Simulation summary

Calculations on β-Ge₃N₄ in P6₃/m with DFT-PBE yield a unit cell volume (14 atoms) of 178.1 Å³.
With PET-OMat-S (machine-learned potential), we obtain for Hf2FeIn in P4/mmm a unit cell volume (Z = 1) of 75.41 Å³.